{"compound": "tetragonal vanadium beryllide", "space_group": "I4/mmm", "method": "DFT (r2SCAN)", "frequency-pressure slope of the highest phonon mode [cm-1/GPa]": 7.9, "Grüneisen parameter of the highest-frequency mode": 1.19, "lowest mode gamma of vibrations at 50 cm-1 or higher": 0.9, "volumetric elastic modulus [GPa]": 132}
{"compound": "tetragonal Ba3 Bi2 O7", "space_group": "I4/mmm", "method": "DFT (r2SCAN)", "frequency-pressure slope of the highest phonon mode [cm-1/GPa]": 5.2, "Grüneisen parameter of the highest-frequency mode": 1.12, "lowest mode gamma of vibrations at 50 cm-1 or higher": -0.01, "volumetric elastic modulus [GPa]": 104}
{"compound": "D024 TiPt3", "space_group": "P6_3/mmc", "method": "DFT (r2SCAN)", "frequency-pressure slope of the highest phonon mode [cm-1/GPa]": 2.0, "Grüneisen parameter of the highest-frequency mode": 2.10, "lowest mode gamma of vibrations at 50 cm-1 or higher": 1.9, "volumetric elastic modulus [GPa]": 258}
{"compound": "orthorhombic Cu1 Ni2 Ti1", "space_group": "Pmmn", "method": "DFT (r2SCAN)", "frequency-pressure slope of the highest phonon mode [cm-1/GPa]": 2.9, "Grüneisen parameter of the highest-frequency mode": 1.90, "lowest mode gamma of vibrations at 50 cm-1 or higher": 1.5, "volumetric elastic modulus [GPa]": 193}
{"compound": "Sr2Nb2O7", "space_group": "Cmc21", "method": "DFT (r2SCAN)", "frequency-pressure slope of the highest phonon mode [cm-1/GPa]": 4.4, "Grüneisen parameter of the highest-frequency mode": 0.51, "lowest mode gamma of vibrations at 50 cm-1 or higher": -0.1, "volumetric elastic modulus [GPa]": 99}
{"compound": "α-yttrium fluorosulfide", "method": "DFT (r2SCAN)", "frequency-pressure slope of the highest phonon mode [cm-1/GPa]": 4.3, "Grüneisen parameter of the highest-frequency mode": 1.34, "lowest mode gamma of vibrations at 50 cm-1 or higher": 1.22, "volumetric elastic modulus [GPa]": 114}
{"compound": "cubic In8 N7 Sr19", "space_group": "Fm-3m", "method": "r2SCAN+rVV10", "frequency-pressure slope of the highest phonon mode [cm-1/GPa]": 12.7, "Grüneisen parameter of the highest-frequency mode": 1.15, "lowest mode gamma of vibrations at 50 cm-1 or higher": 0.0, "volumetric elastic modulus [GPa]": 42}
{"compound": "cubic Ba3 Bi1 O1", "space_group": "Pm-3m", "method": "r2SCAN+rVV10", "frequency-pressure slope of the highest phonon mode [cm-1/GPa]": 11.6, "Grüneisen parameter of the highest-frequency mode": 2.29, "lowest mode gamma of vibrations at 50 cm-1 or higher": 0.8, "volumetric elastic modulus [GPa]": 43}
{"compound": "orthorhombic Gd1 Ge1 Na1 O4", "space_group": "Pnma", "method": "DFT (r2SCAN)", "frequency-pressure slope of the highest phonon mode [cm-1/GPa]": 4.6, "Grüneisen parameter of the highest-frequency mode": 0.51, "lowest mode gamma of vibrations at 50 cm-1 or higher": -0.3, "volumetric elastic modulus [GPa]": 92}
{"compound": "ZrNi4P2", "space_group": "P42/mnm", "method": "DFT (r2SCAN)", "frequency-pressure slope of the highest phonon mode [cm-1/GPa]": 3.9, "Grüneisen parameter of the highest-frequency mode": 2.12, "lowest mode gamma of vibrations at 50 cm-1 or higher": 1.71, "volumetric elastic modulus [GPa]": 211}
{"compound": "hexagonal Mo1 N2 Zn1", "space_group": "P6_3mc", "method": "DFT (r2SCAN)", "frequency-pressure slope of the highest phonon mode [cm-1/GPa]": 4.8, "Grüneisen parameter of the highest-frequency mode": 1.40, "lowest mode gamma of vibrations at 50 cm-1 or higher": -3.1, "volumetric elastic modulus [GPa]": 253}
{"compound": "tetragonal Ag1 F1 Sr1 Te1", "space_group": "P4/nmm", "method": "DFT (r2SCAN)", "frequency-pressure slope of the highest phonon mode [cm-1/GPa]": 5.5, "Grüneisen parameter of the highest-frequency mode": 1.08, "lowest mode gamma of vibrations at 50 cm-1 or higher": 0.8, "volumetric elastic modulus [GPa]": 51}
{"compound": "tetragonal Ag2 Cd1 O4", "space_group": "I4_1/a", "method": "DFT (r2SCAN)", "frequency-pressure slope of the highest phonon mode [cm-1/GPa]": 4.2, "Grüneisen parameter of the highest-frequency mode": 0.85, "lowest mode gamma of vibrations at 50 cm-1 or higher": 0.3, "volumetric elastic modulus [GPa]": 123}
{"compound": "hexagonal Ga2 Yb1", "space_group": "P6_3/mmc", "method": "DFT (r2SCAN)", "frequency-pressure slope of the highest phonon mode [cm-1/GPa]": 4.3, "Grüneisen parameter of the highest-frequency mode": 1.26, "lowest mode gamma of vibrations at 50 cm-1 or higher": 0.8, "volumetric elastic modulus [GPa]": 62}
{"compound": "hexagonal Ge6 Mn6 Zr1", "space_group": "P6/mmm", "method": "DFT (r2SCAN)", "frequency-pressure slope of the highest phonon mode [cm-1/GPa]": 4.9, "Grüneisen parameter of the highest-frequency mode": 1.99, "lowest mode gamma of vibrations at 50 cm-1 or higher": 0.91, "volumetric elastic modulus [GPa]": 143}
{"compound": "tetragonal Mn1 Pt2", "space_group": "I4_1/amd", "method": "DFT (r2SCAN)", "frequency-pressure slope of the highest phonon mode [cm-1/GPa]": 2.2, "Grüneisen parameter of the highest-frequency mode": 1.99, "lowest mode gamma of vibrations at 50 cm-1 or higher": 1.99, "volumetric elastic modulus [GPa]": 205}